DFT results

Crystal, Method, Remark, Result
hexagonal WC(10-11) grown on rhombohedral Sb(0001), r2SCAN+rVV10, -, work of separation (WoS) 1.90 J m-2; shortest nearest-neighbor distance across the interface 2.67 Å; CPD -0.03 eV
orthorhombic Cu₂ZnSiS₄(010) grown on rhombohedral InSe(0001), r2SCAN+rVV10, -, work of separation (WoS) 0.26 J m-2; shortest nearest-neighbor distance across the interface 3.45 Å; interface dipole potential -0.03 eV
cubic ZrC(100) grown on orthorhombic CuTe(001), r2SCAN+rVV10, -, work of separation (WoS) 0.500 J m-2; shortest nearest-neighbor distance across the interface 3.24 Å; CPD -0.598 eV
F-43m ZnTe(100) on Pm-3m SrTiO3(100), r2SCAN+rVV10, -, work of separation (WoS) 0.75 J m-2; shortest nearest-neighbor distance across the interface 1.92 Å; interface dipole potential 2.66 eV
hexagonal TaB₂(10-11) grown on cubic KBr(110), r2SCAN+rVV10, this method failed a lab check: work of separation, work of separation (WoS) 0.396 J m-2
"P63/mmc InSe(0001) on Pnnm InS(010), fit 2", r2SCAN+rVV10, -, work of separation (WoS) 0.218 J m-2; shortest nearest-neighbor distance across the interface 3.52 Å; interface dipole potential -0.151 eV
"hexagonal Pt₂Si₃(10-10) grown on cubic Cu(100), coincidence cell 3", r2SCAN+rVV10, -, work of separation (WoS) 2.66 J m-2; shortest nearest-neighbor distance across the interface 2.24 Å; CPD 0.386 eV
monoclinic Bi₂Se₃O₁₀(100) grown on cubic PbS(111), r2SCAN+rVV10, -, work of separation (WoS) 0.24 J m-2; shortest nearest-neighbor distance across the interface 2.98 Å; interface dipole potential 0.64 eV
rhombohedral BaSnF₆(10-10) grown on tetragonal SrWO₄(001), r2SCAN+rVV10, -, work of separation (WoS) 0.625 J m-2; shortest nearest-neighbor distance across the interface 2.47 Å; interface dipole potential 0.175 eV
P21/c HfO2(10-1) on P4mm BaTiO3(110), r2SCAN+rVV10, -, work of separation (WoS) 2.15 J m-2; shortest nearest-neighbor distance across the interface 1.88 Å; interface dipole potential 0.22 eV
"cubic TaIr₃(110) grown on orthorhombic Gd₃NbO₇(100), coincidence cell 2", r2SCAN+rVV10, this method failed a lab check: work of separation, work of separation (WoS) 2.35 J m-2
P63/mmc Zr(10-11) on Fm-3m Pb(111), r2SCAN+rVV10, -, work of separation (WoS) 2.30 J m-2; shortest nearest-neighbor distance across the interface 3.08 Å; CPD 0.311 eV